First-principles data

La2Zn3Cd (P-6m2) by PBEsol => unit cell volume (6 atoms) 135.2 Å³